{"compound": "Ba4Sb3", "space_group": "I-43d", "method": "r²SCAN+rVV10", "modulus of rigidity (G) [GPa]": 15, "tensile modulus [GPa]": 39}
{"compound": "CuPdSr", "space_group": "Imma", "method": "r2SCAN meta-GGA", "absolute value of the nuclear quadrupole coupling constant of palladium [MHz]": 199, "highest-frequency Pd NQR line [MHz]": 58.8, "V_zz(Cu) [×10²¹ V/m²]": -5.32, "asymmetry parameter η of the Cu EFG tensor": 0.54, "absolute value of the nuclear quadrupole coupling constant of copper [MHz]": 28.3, "highest-frequency Cu NQR line [MHz]": 14.8}